Calculated properties

- BaIrIn4 (space group Pmma, #51): the Boltzmann equation for a metal (on r2SCAN's electron-phonon coupling, with PBEsol's spin-orbit correction) electron MFP at 300 K (r²SCAN, incl. SOC correction if any) 9.0 nm, ρ_ph(300 K) from r2SCAN with any SOC correction 36.77 μΩ-cm, 300 K resistivity of 8-nm-wide square nanowires from r2SCAN, corrected for spin-orbit interaction where applicable 38.8 μΩ-cm, electron Drude lifetime τ_D at T = 300 K from r2SCAN, with spin–orbit correction if any 13.8 fs, resistivity anisotropy ρ_max/ρ_min 2.20, phonon-limited electrical resistivity at 300 K in the lowest-resistivity direction 23.74 μΩ-cm
- CoNiBe2 (space group I4/mmm, #139): phonons alone in r2SCAN, at 300 K electron MFP at 300 K (r²SCAN, incl. SOC correction if any) 23.8 nm, ρ_ph(300 K) 3.72 μΩ-cm
- C54 titanium digermanide (space group Fddd, #70): phonons alone in r2SCAN, at 300 K electron MFP at 300 K (r²SCAN, incl. SOC correction if any) 11.0 nm, ρ_ph(300 K) 14.09 μΩ-cm [experimental value: resistivity = 20 μΩ cm]
- Y4NiAu3 (space group Pmm2, #25): the Boltzmann equation for a metal (on r2SCAN's electron-phonon coupling, with PBEsol's spin-orbit correction) electron MFP at 300 K (r²SCAN, incl. SOC correction if any) 6.2 nm, ρ_ph(300 K) from r2SCAN with any SOC correction 31.34 μΩ-cm, 300 K resistivity of 8-nm-wide square nanowires from r2SCAN, corrected for spin-orbit interaction where applicable 34.5 μΩ-cm, electron Drude lifetime τ_D at T = 300 K from r2SCAN, with spin–orbit correction if any 12.1 fs, resistivity anisotropy ρ_max/ρ_min 2.70, phonon-limited electrical resistivity at 300 K in the lowest-resistivity direction 24.32 μΩ-cm
- HfTa2N (space group P4/nmm): the Boltzmann equation for a metal (on r2SCAN's electron-phonon coupling, with PBEsol's spin-orbit correction) electron MFP at 300 K (r²SCAN, incl. SOC correction if any) 3.5 nm, ρ_ph(300 K) from r2SCAN with any SOC correction 38.15 μΩ-cm, 300 K resistivity of 8-nm-wide square nanowires from r2SCAN, corrected for spin-orbit interaction where applicable 44.7 μΩ-cm, electron Drude lifetime τ_D at T = 300 K from r2SCAN, with spin–orbit correction if any 6.6 fs, resistivity anisotropy ρ_max/ρ_min 1.79, phonon-limited electrical resistivity at 300 K in the lowest-resistivity direction 32.53 μΩ-cm